Calculated properties

At the r2SCAN+U level, Ca$_{2}$ErUO$_{6}$ (R3, #146) shows a size of the spin moment μ$_{S}$ per uranium atom with spin-orbit interaction, neglecting 4f moments of 0.89 μB and a net spin magnetic moment with spin-orbit coupling, excluding 4f moments of 0.95 μB per formula unit.

According to r2SCAN+rVV10, Rb2Pr2USe6 (C2/m) has a size of the spin moment μ$_{S}$ per uranium atom with spin-orbit interaction, neglecting 4f moments of 1.89 μB.